We ran HSE on monoclinic RhCoAc2O6 (space group P2_1/c, No. 14) and found that its computed smallest valence-to-conduction band separation at the same k-point is 1.25 eV.

We ran CAM-B3LYP on monoclinic GaTlSe2 (structure from r2SCAN with the rVV10 vdW correction) and found that its computed smallest valence-to-conduction band separation at the same k-point is 4.33 eV.

When post-aragonite SrCO3 is calculated with HSE, the computed smallest valence-to-conduction band separation at the same k-point is 6.75 eV and the computed band-gap energy (incl. SOC) is 6.60 eV.

We ran HSE on Ba2SrAs2 (space group P21/c) and found that its computed smallest valence-to-conduction band separation at the same k-point is 1.96 eV and its computed band-gap energy (incl. SOC) is 1.90 eV.

We ran HSE on trigonal FrCm(SO4)2 (space group P-3, No. 147) and found that its computed smallest valence-to-conduction band separation at the same k-point is 6.87 eV and its computed band-gap energy (incl. SOC) is 6.23 eV.

We ran HSE on monoclinic BaVO6As (space group P2_1/c, No. 14) and found that its computed smallest valence-to-conduction band separation at the same k-point is 4.31 eV and its computed band-gap energy (incl. SOC) is 4.28 eV.

When tetragonal HfGeO4 (space group I4_1/amd, No. 141) is calculated with HSE, the computed smallest valence-to-conduction band separation at the same k-point is 6.29 eV, the computed band-gap energy (incl. SOC) is 6.29 eV, the mass density is 7.51 g/cm³ and the decomposition energy (negative if stable) is 10 meV atom⁻¹.

We ran HSE on monoclinic K4U3O16As2 (space group P2_1/c, No. 14) and found that its computed smallest valence-to-conduction band separation at the same k-point is 4.00 eV, its computed band-gap energy (incl. SOC) is 3.58 eV and its computed minimum direct band gap with spin-orbit coupling is 3.62 eV.

We ran HSE on orthorhombic Ac2ClF5 (space group Immm, No. 71) and found that its computed smallest valence-to-conduction band separation at the same k-point is 7.44 eV, its computed band-gap energy (incl. SOC) is 7.42 eV and its computed minimum direct band gap with spin-orbit coupling is 7.42 eV.

We ran HSE on monoclinic CdCsPO4 (space group P2_1, No. 4) and found that its computed smallest valence-to-conduction band separation at the same k-point is 4.74 eV and its computed band-gap energy (incl. SOC) is 4.71 eV.

We ran r2SCAN+U+rVV10 on KMnBrCl2 (space group P4/mmm) and found that its computed smallest valence-to-conduction band separation at the same k-point is 4.60 eV.

When orthorhombic Lu(CO3)(OH) (space group P2_12_12_1, No. 19) is calculated with HSE, the computed smallest valence-to-conduction band separation at the same k-point is 7.31 eV and the computed band-gap energy (incl. SOC) is 7.23 eV.

When monoclinic SnSc3KS6 (space group P2_1/m, No. 11) is calculated with r2SCAN+rVV10, the computed smallest valence-to-conduction band separation at the same k-point is 1.17 eV.

When triclinic C20H12Cd3N14S6 (space group P-1, No. 2) is calculated with HSE, the computed smallest valence-to-conduction band separation at the same k-point is 3.31 eV and the computed band-gap energy (incl. SOC) is 3.28 eV.

When triclinic C30H38N6O2 (space group P-1, No. 2) is calculated with r2SCAN+rVV10, the computed smallest valence-to-conduction band separation at the same k-point is 1.25 eV.

We ran HSE on LaZn3As3 (space group R-3) and found that its computed smallest valence-to-conduction band separation at the same k-point is 1.41 eV and its computed band-gap energy (incl. SOC) is 1.04 eV.